DFT results

Task: estimate the HSE06 with spin–orbit coupling result for p-type conduction in orthorhombic BaCu₂SiTe₄ in No. 23.
Answer: Seebeck coefficient at 300 K (doping 1e+18 per cm³) 396 μV/K, Seebeck coefficient at 300 K (doping 1e+19 per cm³) 203 μV/K and Seebeck coefficient at 300 K (doping 1e+20 per cm³) 63 μV/K

Task: estimate the r²SCAN with spin–orbit coupling result for monoclinic AgAuBr₂ in No. 12.
Answer: valence spin splitting 0.00 meV, valence spin splitting coefficient α 0.00 eV Å, conduction spin splitting 0.00 meV and conduction spin splitting coefficient α 0.00 eV Å

Task: estimate the r²SCAN+rVV10 result for orthorhombic Cs₂Li₂TiTe₄ in No. 21.
Answer: hole mass (along b) 0.63 m_e, hole mass (along c) 0.72 m_e and hole mass (along a) 1.0 m_e

Task: estimate the r²SCAN result for tetragonal LaRhIrGa₂ in No. 119.
Answer: electrons per atom (filled shells, Ir 5d) 8.0, band centre from the Fermi level (filled shells, Ir 5d) -2.69 eV, electrons per atom (filled shells, Ga 4s) 1.1, band centre from the Fermi level (filled shells, Ga 4s) -7.08 eV, electrons per atom (filled shells, Ga 4p) 2.1 and band centre from the Fermi level (filled shells, Ga 4p) -3.02 eV

Q: What does r²SCAN give for Zr3Zn2Ga4 in C2/m (remark: metallic, and in good metals electrons carry most of the heat)?
A: The bulk over shear modulus is 1.54, the longitudinal sound speed is 5.53 km/s, the transverse sound speed is 3.26 km/s, the mean sound speed is 3.61 km/s, the Debye temperature is 417 K and the minimum lattice thermal conductivity is 1.0 W/(m K).

Task: estimate the PBEsol+DMFT result for Ga4NbO8 in C2/m.
Answer: calculated band gap 0.0 eV

Task: estimate the r²SCAN result for a tetragonal La₂MoO₆(101) slab in No. 121 (terminated by La over O, from the bulk band edges).
Answer: surface ionization energy 6.0 eV

Task: estimate the r²SCAN result for LaFe3Si2 in P63/mmc.
Answer: site moments (La) -0.09 μB and site moments (Si) -0.06 μB

Task: estimate the r²SCAN result for tetragonal Ca₂ScRh₄As₃ in No. 115.
Answer: field gradient Vzz (Ca) 0.95 ×10²¹ V/m², field gradient's asymmetry (Ca) 0.27, quadrupole coupling size (Ca) 0.934 MHz, highest NQR line (Ca) 0.199 MHz, field gradient Vzz (Sc) 1.55 ×10²¹ V/m² and field gradient's asymmetry (Sc) 0.00

Q: What does r²SCAN give for orthorhombic Au₂O₃ in No. 43?
A: The mean longitudinal polar phonon is 65 meV.

Task: estimate the r²SCAN result for an interstitial P atom in triclinic CoNi₇Si₈ in No. 2.
Answer: volume that one added P atom takes up 18.3 Å³ and change of the cell's net moment with one P atom added 0.00 μB

Task: estimate the MS-B86bl result for orthorhombic Au₃Sn in No. 59.
Answer: density of states within about 0.2 eV of the Fermi level 0.244 states/eV per atom